Simulation summary

formula; symmetry; case; method; result
rock-salt MgO; -; electrons; HSE06+SOC; "maximum PF/τ at 300 K 2.5 ×10¹⁰ W/(m K² s); maximum PF/τ at 600 K 7.0 ×10¹⁰ W/(m K² s); maximum PF/τ at 900 K 13 ×10¹⁰ W/(m K² s)"
Cu2CdGeTe3S; #8; electrons; HSE06+SOC; maximum PF/τ at 600 K with a Seebeck coefficient of at least 100 μV/K in magnitude 9.7 ×10¹⁰ W/(m K² s)
InSbSe4; P2/m; holes; HSE06+SOC; "maximum PF/τ at 300 K 11 ×10¹⁰ W/(m K² s); maximum PF/τ at 600 K 29 ×10¹⁰ W/(m K² s); maximum PF/τ at 900 K 46 ×10¹⁰ W/(m K² s)"
Na2AuAs; Cmcm; holes; HSE06+SOC; "maximum PF/τ at 300 K 21 ×10¹⁰ W/(m K² s); maximum PF/τ at 600 K 40 ×10¹⁰ W/(m K² s); maximum PF/τ at 900 K 56 ×10¹⁰ W/(m K² s)"